DFT results

r²SCAN+U predicts that trigonal SrZnMnF₆ (space group P312) has a DOS effective mass md* of the conduction band of 0.34 m₀, an electron effective density of states (Nc) at 300 K of 5e+18 cm^-3, a spacing of the two lowest conduction bands in the spin channel of the CBM of 3.71 eV, a spin splitting between the conduction band edges of 0.30 eV, a hole mass of 25 m₀ and a valence-band density-of-states effective mass of 14 m₀.